First-principles data

[PET-OMat-S (machine-learned potential)] Cu2AgAsSe4 (space group Fmm2, no. 42): unit cell volume = 751.5 Å³, number of atoms in the cell = 32
[DFT (r2SCAN)] Sc6In2CN (space group Fm-3m): unit cell volume (Z = 4) = 727.9 Å³
[DFT (PBEsol)] zinc-blende AlP (space group F-43m, no. 216): unit cell volume (8 atoms) = 163.8 Å³
[hybrid DFT (HSE06)] GaAgZnSe2S (space group P1, no. 1): unit cell volume = 280.2 Å³, number of formula units Z = 2
[DFT (r2SCAN)] InGaCaS4 (space group P4/nbm, no. 125): unit cell volume (Z = 2) = 326.0 Å³
[DFT (r2SCAN)] CeBC (space group Cmcm, no. 63): unit cell volume = 163.3 Å³, number of atoms in the cell = 12
[BLYP] W2N (space group P63/mmc): unit cell volume (6 atoms) = 76.39 Å³
[r²SCAN+rVV10] MgSrBaP2 (space group Cmc2_1, no. 36): unit cell volume (Z = 4) = 564.8 Å³
[rev-vdW-DF2] NbCrSe4 (space group P-6m2, no. 187) (remark: doubtful): unit cell volume (Z = 1) = 121.9 Å³
[DFT (PBEsol)] Be2Si2AsP3 (space group C2, no. 5): unit cell volume = 273.9 Å³, number of formula units Z = 2, volume per atom = 17.12 Å³
[r²SCAN+rVV10] InCu5Se4 (space group P1, no. 1): unit cell volume (80 atoms) = 1570 Å³, volume per atom = 19.63 Å³
[DFT (r2SCAN)] Zn2BeSe2Te (space group P3m1, no. 156): unit cell volume (6 atoms) = 136.1 Å³
[DFT (r2SCAN)] Cu4MgCa2 (space group I4/mcm, no. 140): unit cell volume (Z = 4) = 573.1 Å³
[DFT (r2SCAN)] NiYAs (space group P6_3/mmc, no. 194): unit cell volume = 217.6 Å³, number of atoms in the cell = 12
[DFT (r2SCAN)] CuNdOSe (space group P4/nmm, no. 129): unit cell volume = 140.3 Å³, number of formula units Z = 2
[hybrid DFT (HSE06)] ordered Sr0.5Ca0.5SnTe0.5S1.5 (space group Pm, no. 6): unit cell volume (8 atoms) = 230.0 Å³